Calculated properties

compound & space group & system & functional & remark & result \\
\hline
orthorhombic Sn2OCN2 & Pccn, #56 & In_Sn defect & r2SCAN with HSE06 band edges & further charges may be stable & transition level above valence band (0/-1) 0.50 eV; transition level below conduction band (0/-1) 1.49 eV \\
B-Ta2O5 & C2/c & Zn on Ta's site & HSE06 & further charges may be stable & transition level above valence band (+2/+1) 1.29 eV; transition level below conduction band (+2/+1) 3.41 eV; transition level above valence band (+1/-3) 1.63 eV; transition level below conduction band (+1/-3) 3.07 eV \\
hexagonal AgLa3SiSe7 & P63, #173 & H_i defect & r2SCAN with HSE06 band edges & - & transition level above valence band (+1/-1) 1.14 eV; transition level below conduction band (+1/-1) 1.22 eV \\
WZ AlAs & - & Al_As defect & HSE06 & further charges may be stable & transition level above valence band (-1/-2) 1.58 eV; transition level below conduction band (-1/-2) 0.81 eV \\
triclinic ordered Ge0.1875Si0.8125 & P1, #1 & V_Si defect, Wyckoff position 1a (0.5, 0.56, 0.81) & DD-RSH-CAM & further charges may be stable & transition level above valence band (+1/0) 0.33 eV; transition level below conduction band (+1/0) 0.71 eV; transition level above valence band (0/-1) 0.68 eV; transition level below conduction band (0/-1) 0.36 eV \\
R-Nb2O5 & - & Cl_O defect, crystallographic site 4i, (x, y, z) = (0.15, 0, 0.51) & HSE06 & further charges may be stable & transition level above valence band (+1/0) 3.56 eV; transition level below conduction band (+1/0) 0.25 eV \\
orthorhombic PtOF2 & Pca21, #29 & H_i defect & DD-RSH-CAM & - & transition level above valence band (+1/0) 2.61 eV; transition level below conduction band (+1/0) 1.00 eV \\
KPt2S3 & R-3m & S vacancy & r2SCAN with HSE06 band edges & - & transition level above valence band (+2/+1) 0.21 eV; transition level below conduction band (+2/+1) 1.90 eV; transition level above valence band (+1/0) 0.53 eV; transition level below conduction band (+1/0) 1.59 eV; transition level above valence band (0/-1) 1.85 eV; transition level below conduction band (0/-1) 0.26 eV \\
chalcopyrite AgGaS2 & I-42d & Co on Ga's site & HSE06 & - & transition level above valence band (0/-1) 0.30 eV; transition level below conduction band (0/-1) 1.98 eV \\
monoclinic ordered GeSe0.5S0.5 & P21/m, #11 & F_Se defect & HSE06 & - & transition level above valence band (+1/-1) 1.05 eV; transition level below conduction band (+1/-1) 0.50 eV \\
monoclinic Al2InSb3 & Cc, #9 & Mg_Al defect, Wyckoff position 4a (0.0, 0.25, 0.5) & r2SCAN+rVV10 with HSE06 band edges & - & transition level above valence band (0/-1) 0.03 eV; transition level below conduction band (0/-1) 1.59 eV \\
rhombohedral TiBaO3 & - & Ni_i defect & r2SCAN with HSE06 band edges & further charges may be stable & transition level above valence band (+4/+3) 0.56 eV; transition level below conduction band (+4/+3) 3.40 eV; transition level above valence band (+3/+2) 1.01 eV; transition level below conduction band (+3/+2) 2.95 eV; transition level above valence band (+2/+1) 2.82 eV; transition level below conduction band (+2/+1) 1.15 eV \\
orthorhombic AlGaZnO4 & Imma, #74 & H_i defect & HSE06 & - & transition level above valence band (+1/-1) 4.38 eV; transition level below conduction band (+1/-1) 0.72 eV \\
monoclinic ZnMg5O6 & C2/m, #12 & V_Zn defect & r2SCAN with HSE06 band edges & further charges may be stable & transition level above valence band (-1/-2) 1.48 eV; transition level below conduction band (-1/-2) 4.02 eV \\
monoclinic BaGeSiS4 & P21/m, #11 & V_Si defect & r2SCAN+rVV10 with HSE06 band edges & - & transition level above valence band (+2/+1) 0.57 eV; transition level below conduction band (+2/+1) 2.83 eV; transition level above valence band (+1/0) 0.65 eV; transition level below conduction band (+1/0) 2.75 eV; transition level above valence band (0/-2) 1.77 eV; transition level below conduction band (0/-2) 1.63 eV \\
β-Ga2O3 & C2/m, #12 & (Zn_Ga + Si_Ga) complex & HSE06 & - & transition level above valence band (+1/0) 0.72 eV; transition level below conduction band (+1/0) 3.47 eV \\